Calculated properties

With r2SCAN, we obtain for hafnium sulfide (Hf3S4) [No. 65] a plasma frequency of 5.35 eV, a rms Fermi velocity of 7.15 ×10⁵ m/s, a resistivity times mean free path of 13.4 ×10⁻¹⁶ Ω m², a lowest plasma frequency of 4.91 eV, a highest plasma frequency of 6.12 eV and a resistivity times mean free path along best axis of 10.8 ×10⁻¹⁶ Ω m².
Calculations on scandium indium selenide (ScInSe2) [No. 194] (biaxial ε∥ = +1%, (0001) plane) with r2SCAN yield a lowest optical phonon at the zone centre (negative if imaginary) of 35.13 cm⁻¹.
Calculations on Ag2In2GeS6 [No. 9] with r2SCAN yield an elastic constant (C11) of 67.0 GPa, an elastic constant (C12) of 28.9 GPa, an elastic constant (C13) of 20.5 GPa, an elastic constant (C22) of 52.1 GPa, an elastic constant (C23) of 25.8 GPa and an elastic constant (C33) of 62.4 GPa.
With HSE06, we obtain for the W-C pair (W(Hf)–C(O)) in monoclinic hafnium(IV) oxide [No. 14] (remark: the host may rearrange around C_O–W_Hf(+7); C_O–W_Hf(+7) may not be converged; C_O–W_Hf can rearrange into a lower defect) a net spin moment (charge +7) of 1 μB.
With r2SCAN, we obtain for MgNbPd2 [P4/mmm] a unscreened plasma energy of free electrons of 5.32 eV, a least unscreened plasma energy over polarisations of 4.78 eV, a lowest plasmon of 10.54 eV, a plasmonic quality −ε1/ε2 at 633 nm of 0.47, a sunlight absorbed by an opaque piece of 35 % and a daylight through a 10 nm film of 27 %.
Calculations on the neutral O vacancy (3-fold site) in lithium nickel copper oxide (Li2NiCuO4) [No. 10] (32-atom supercell) with r2SCAN+rVV10 yield a density of states within about 0.4 eV of the Fermi level of 0.122 states/eV per atom, a spin polarisation near the Fermi level of -13.62 % and a largest spin moment on one atom of 0.775 μB.
Calculations on Cu2GeF8 [No. 12] with r2SCAN+rVV10 yield a distance to the next valence band of its spin of 0.01 eV.
With LAK, we obtain for TiNi2Ge [P63/mmc] a density of states within about 0.2 eV of the Fermi level of 0.671 states/eV per atom.
Calculations on Y2Ir5InB2 [P4/mbm] with r2SCAN yield a unscreened plasma energy of free electrons of 2.26 eV, a least unscreened plasma energy over polarisations of 1.93 eV, a lowest plasmon of 13.50 eV, a sunlight absorbed by an opaque piece of 48 %, a daylight through a 10 nm film of 21 % and a width of hyperbolic range of 0.00 eV.
With r2SCAN, we obtain for a random substitutional alloy of Au0.238Pt0.762Al2 [No. 225] an energy of formation of -0.85 eV per atom.
Calculations on Y3ZrP4 [Cmmm] with r2SCAN yield an elastic constant (C44) of 56.2 GPa, an elastic constant (C55) of 104 GPa and an elastic constant (C66) of 56.9 GPa.
With r2SCAN+rVV10 shifted to the HSE06 gap, we obtain for Rb5AsSe4Cl2 [No. 38] a calculated onset above band gap of 0.56 eV, an onset of direct absorption at 10 per μm of 3.39 eV, a direct absorption at 589 nm of 0.00 per μm and an efficiency of an ideal solar cell 0.5 μm thick by direct absorption of 7.0 %.
With r2SCAN+rVV10, we obtain for a (0001)-oriented surface of HgGa4As4S [No. 160] (remark: may be polar) a surface energy of 0.93 J/m².
With r2SCAN+U, we obtain for magnesium iron fluoride (MgFeF4) [No. 15] a Neel temperature of 3.6 K, a mean field temperature of 7.1 K, a Curie Weiss temperature of 3.6 K, a magnon bandwidth of 1.7 meV, a fastest magnon speed of 0.17 km/s and a slowest magnon speed of 0.05 km/s.
With HSE06, we obtain for a (1 1 0)-oriented surface of NbW3Mo2 intermetallic [No. 74] (film thickness 6.1 Å) (remark: doubtful: it includes the strain energy of another functional's geometry) a surface energy of 3.88 J/m².
Calculations on barium uranium zirconium oxide (BaUZrO6) [No. 163] with r2SCAN yield an energy above hull of 74 meV/atom, a cohesive energy of 6.83 eV/atom, a density of 6.00 g/cm³ and a formation energy with spin-orbit coupling of -3.499 eV/atom.